{"formula": "TiGe53", "sg": "F-43m", "xc": "r2SCAN", "unit cell volume [Å³]": 4962, "number of formula units Z": 4, "volume per atom [Å³]": 22.97}
{"formula": "HfZr₂TiO₈", "sg": "Pm", "xc": "PBEsol", "unit cell volume [Å³]": 236.9, "number of formula units Z": 1}
{"formula": "BaTiN₂", "sg": "I4̄2d", "xc": "HSE06", "unit cell volume [Å³]": 270.2, "number of atoms in the cell": 16}
{"formula": "YCo₂Si₂", "sg": "I4/mmm", "xc": "PET-OMat-S (machine-learned potential)", "unit cell volume [Å³]": 146.4, "number of formula units Z": 2}
{"formula": "CoGaNb₄Te₄", "sg": "Ibam", "xc": "r2SCAN+rVV10", "unit cell volume (40 atoms) [Å³]": 942.8, "volume per atom [Å³]": 23.57}
{"formula": "BaLa₂BC₂O", "sg": "Cmcm", "xc": "r2SCAN", "unit cell volume (28 atoms) [Å³]": 513.8, "volume per atom [Å³]": 18.35}
{"formula": "Ta2NbAsN2", "sg": "Amm2", "xc": "HSE06", "unit cell volume [Å³]": 152.8, "number of atoms in the cell": 12}
{"formula": "Ca₉Sb₂Te₆", "sg": "P3̄1m", "xc": "r2SCAN+rVV10", "unit cell volume [Å³]": 584.3, "number of atoms in the cell": 17, "volume per atom [Å³]": 34.37}
{"formula": "Ca₂AlSbO₆", "sg": "R3", "xc": "r2SCAN", "unit cell volume (hexagonal axes) [Å³]": 365.4, "number of formula units Z": 3, "volume per atom [Å³]": 12.18}
{"formula": "TiVSi₄", "sg": "F222", "xc": "PBE", "unit cell volume (Z = 4) [Å³]": 324.3}
{"formula": "Sc₂CrIr₅B₂", "sg": "P4/mbm", "xc": "r2SCAN", "unit cell volume [Å³]": 268.0, "number of formula units Z": 2, "volume per atom [Å³]": 13.40}
{"formula": "TaTiN₂", "sg": "Pmma", "xc": "MACE-MPA-0 (machine-learned potential)", "unit cell volume [Å³]": 83.03, "number of formula units Z": 2}
{"formula": "In₂Ga₃N₃Sb₂", "sg": "R3m", "xc": "MACE-MPA-0 (machine-learned potential)", "unit cell volume (hexagonal axes, 30 atoms) [Å³]": 564.2}
{"formula": "Mo₄N₃", "sg": "I4/mmm", "xc": "PBEsol", "unit cell volume (14 atoms) [Å³]": 150.7}
{"formula": "Hg₄MgSe₂Te₃", "sg": "R3m", "xc": "MACE-MPA-0 (machine-learned potential)", "unit cell volume (hexagonal axes) [Å³]": 1017, "number of formula units Z": 3}
{"formula": "Na2Y3(TeO3)4Cl3", "sg": "C2/c", "xc": "r2SCAN", "unit cell volume (Z = 4) [Å³]": 1582, "volume per atom [Å³]": 16.48}